formula	space group	system	theory	remark	result	measured
LiRh₂Zr	P4/mmm, no. 123	-	GGA-PBEsol	-	bulk modulus B 155 GPa	-
OsRbBr₆	R3̄m, no. 166	-	r2SCAN+rVV10	-	magnitude of the Os spin magnetic moment with spin-orbit coupling 1.57 μB	-
AlGa₂ZnCa	I4̄m2, no. 119	-	r²SCAN	-	mean atomic volume 19 Å3/atom	-
Cu₂BaSiS₄	I222, no. 23	electron transport	HSE06 with spin–orbit coupling	-	maximum PF/τ at room temperature 3.7 ×10¹⁰ W/(m K² s); maximum PF/τ at 600 K 12 ×10¹⁰ W/(m K² s); maximum PF/τ at 900 K 21 ×10¹⁰ W/(m K² s)	-
NbGe₂	I4/mmm, no. 139	(001) plane strained biaxially by +0.75%	LDA	-	calculated band-gap energy 0.0 eV	unstrained NbGe2 (CrSi2 type, P6222): band gap = 0 eV (metallic, no gap)
InRhTb₄	F4̄3m, no. 216	-	r²SCAN	-	average QTAIM charge of Tb 0.97 e; average QTAIM charge of Rh -2.37 e; average QTAIM charge of In -1.47 e	-
Al₇InN₈	Cm, no. 8	Al–In exchange defect, charge: 0	r²SCAN	-	E_f (close antisite pair) -0.67 eV	-
La2Pt3SnSi4	P-4m2	-	r²SCAN	-	mean La Bader volume 20.7 Å3; mean Pt Bader volume 24.2 Å3; mean Sn Bader volume 20.3 Å3; mean Si Bader volume 14.3 Å3	-
PtNaPS₄	I4/mcm, no. 140	-	r2SCAN shifted to the HSE06 gap	-	no(589 nm) 2.15; index of refraction along c at a wavelength of 589 nm 2.75	-
α-Ti	-	T = 600 K	r²SCAN	metallic, and in good metals electrons carry most of the heat; by r2SCAN, their part is 16 W/(m K) at 300 K; the lattice part leaves out scattering by electrons, so may be too high	lattice thermal conductivity 7.7 W/m-K; κ_lat without phonon-isotope scattering 7.8 W/m-K; κ_lat (grain size 100 nm) 7.0 W/m-K; thermal diffusivity due to phonons 3.3 mm²/s; volumetric heat capacity at constant volume 2.35 MJ/(m³ K); mode-heat-capacity-weighted average anharmonic linewidth as a percentage of frequency 3.3	-
MgTl₂GeSe₄	I4̄2m, no. 121	-	r2SCAN+rVV10	-	rigidity modulus 15.1 GPa; Young's modulus of elasticity 39.1 GPa; Poisson coefficient 0.30; crystal density 6.43 g/cm³; bulk modulus −V(∂P/∂V) 31.7 GPa; universal anisotropy index A^U 0.56	-
Ti3Rh	Cmcm	-	GGA-PBEsol	-	electron-phonon resistivity at 300 K 42 μΩ·cm	-
Ag₂CaSr₂	P4/mbm, no. 127	(100) surface plane, a half layer of Ca termination above Ag	r²SCAN	-	direction-averaged surface stress (tensile positive) 0.4 N/m	-
BaMo3O10	P21/c	interstitial Mo	r2SCAN with HSE06 band edges	-	number of unpaired spins in charge state +6 0.00; number of unpaired spins in charge state +5 1; number of unpaired spins in charge state +4 0.00; number of unpaired spins in charge state +3 1; number of unpaired spins in charge state +2 2	-
ZrTi3Zn4	P4/mmm	-	r²SCAN	-	formation energy -0.2 eV atom⁻¹	-
TaCo2B	P21/c	(010) surface, ending in 2 Co over TaB	r²SCAN	-	direction-averaged surface stress (tensile positive) 4.0 N/m	-